1. BiGeAsO6 (P312): HSE06 unit cell volume (Z = 1) 106.0 Å³, volume per atom 11.78 Å³
2. SnTiSSe3 (#6): rVV10 volume of the unit cell 147.7 Å³, number of atoms in the cell 6
3. GaZn (#187): PET-OMAD-S (machine-learned potential) (remark: doubtful: it relaxed to a cell whose proportions differ from the given one's by over 8%) cell volume 32.20 Å³, number of formula units Z 1
4. Ge5Sn7 (#156): r2SCAN cell volume V (Z = 1) 359.9 Å³, volume per atom 29.99 Å³
5. BaSi2 (#212): HSE06 conventional cell volume 302.3 Å³, number of formula units Z 4, volume per atom 25.19 Å³
6. Tl2SBr5Cl (#107): LAK cell volume 553.3 Å³, number of formula units Z 2, volume per atom 30.74 Å³
7. zinc-blende HgSe (F-43m): r2SCAN+rVV10 cell volume (Z = 4) 232.0 Å³
8. CoNiSn2 (P4/mmm): r2SCAN unit-cell volume (Z = 1) 61.21 Å³
9. ZrSnSe4 (#44): vdW-DF2 unit cell volume (Z = 2) 362.3 Å³
10. Ti2AuIn (#139): r2SCAN volume of the unit cell (8 atoms) 143.3 Å³, volume per atom 17.91 Å³
11. Ce2O3 (P-3m1): SevenNet-l3i5 (machine-learned potential) cell volume 77.15 Å³, number of formula units Z 1
12. Ca2MgS3 (#164): r2SCAN unit cell volume 126.7 Å³, number of atoms in the cell 6